Simulation summary

crystal, symmetry, case, method, remark, result, measured
ordered MoS0.25Se0.75Te, Cm, at 6 GPa, r²SCAN+rVV10, -, longest S–neighbour distance in the first coordination sphere 2.414 angstrom; volume change -9.848 %, -
β-K2Te2, P63/mmc, -, r²SCAN + SOC, "The undoped crystal's own electrons and holes change the coefficient by 10 μV/K or more up to 10¹⁹ per cm³ at 900 K, and the second set's often at heavier doping and lower temperature too. Those values hang on the gap, and on giving electrons and holes the same relaxation time. r2SCAN usually makes a gap too narrow. HSE06 gives these bands a gap of 1.19 eV", S_undoped(600 K) -220 μV/K, -
monoclinic BiSe2(100) covered by 3C-Ag(100), -, -, r²SCAN+rVV10 with HSE06 band edges, this method failed a lab check: a barrier's change between two metals on one substrate, p-type SBH 0.718 eV, -
tetragonal TmOI(001) on a monoclinic TaON(111) substrate, -, -, r²SCAN+rVV10, -, work per unit area to separate the interface into two free surfaces 0.308 J/m^2; shortest interfacial contact distance 3.24 angstrom; interface dipole -0.442 eV, -
double perovskite La2NiMnO6, P21/c, -, r²SCAN+U fit to orders, -, magnon bandwidth from energy mapping 169 meV; Weiss constant from a fit to ordered spin states 350 K; T_C^MFA (total-energy mapping) 383 K, "La2NiMnO6 (double perovskite): Curie-Weiss temperature = 274 K (ceramic, Curie-Weiss fit)"
Ca8ZnIn2, C2/m, -, r2SCAN, -, heat of formation -0.32 eV/atom, -
KCaInCl6, P-31c, -, r²SCAN+rVV10 shifted to the HSE06 gap, -, direct absorption onset at α = 1 μm⁻¹ 5.46 eV; calculated absorption onset energy minus bandgap 0.10 eV; direct absorption onset at α = 10 μm⁻¹ 5.69 eV; absorption coefficient at 589 nm from direct transitions 0.00 per μm; photovoltaic efficiency limit of a 0.5 μm film from direct optical transitions 0.0 %, -
Sc3TiTa, Pnma, -, r2SCAN, -, modulus of rigidity 34 GPa; Young's modulus E 88 GPa, -